DFT results

Q: What does r2SCAN+rVV10 give for Cs2Cd2Po2S (C2/m)?
A: The cell volume V (Z = 2) is 537.5 Å³ and the volume per atom is 38.39 Å³.

Task: estimate the DFT-PBEsol result for cubic InTaF6 (Fm-3m).
Answer: cell volume V (32 atoms) 802.3 Å³

Task: estimate the SevenNet-0 (machine-learned potential) result for cubic Zn2AgS4 (Fd-3m).
Answer: unit cell volume (Z = 8) 1116 Å³

Q: What does DFT-r2SCAN give for stannite Ag2ZnSnS4?
A: The unit cell volume is 366.0 Å³ and the number of atoms in the cell is 16.

Task: estimate the r2SCAN+D3(BJ)-ATM result for orthorhombic TiMo7 (Cmmm).
Answer: volume of the conventional unit cell 247.6 Å³ and number of atoms in the cell 16

Q: What does DFT-r2SCAN give for rhombohedral Ba2PbSbO6 (R-3)?
A: The cell volume V (hexagonal axes, Z = 3) is 465.0 Å³.

Q: What does DFT-HSE06 give for hexagonal In2PbC (P6_3/mmc)?
A: The unit-cell volume is 166.1 Å³ and the number of formula units Z is 2.

Q: What does MACE-MPA-0 (machine-learned potential) give for ilmenite-type ZnTiO3?
A: The conventional cell volume (hexagonal axes, 30 atoms) is 321.9 Å³.

Q: What does DFT-r2SCAN give for Zn3Sb2 (R-3c)?
A: The conventional cell volume (hexagonal axes, 30 atoms) is 666.5 Å³.

Task: estimate the DFT-r2SCAN result for hexagonal MgAgZn (P-6m2).
Answer: unit cell volume (3 atoms) 52.01 Å³

Task: estimate the DFT-r2SCAN result for orthorhombic VMo11 (Immm).
Answer: cell volume V 370.3 Å³ and number of atoms in the cell 24

Q: What does PET-OMat-S (machine-learned potential) give for orthorhombic HfNbGe2 (Imm2)?
A: The cell volume V is 156.6 Å³ and the number of formula units Z is 2.

Q: What does MACE-MPA-0 (machine-learned potential) give for Zr4CrAlN2 (P-6m2)?
A: The unit cell volume (Z = 1) is 130.1 Å³.

Task: estimate the DFT-PBE result for CaFeIn3Ge (Cmcm).
Answer: unit-cell volume 541.4 Å³, number of atoms in the cell 24 and volume per atom 22.56 Å³

Task: estimate the DFT-r2SCAN result for tetragonal Fe2BiO (I4_1/amd).
Answer: unit cell volume (16 atoms) 283.7 Å³ and volume per atom 17.73 Å³

Q: What does CHGNet 0.3.0 (machine-learned potential) give for hexagonal WSi2 (P6222)?
A: The cell volume (Z = 3) is 122.5 Å³.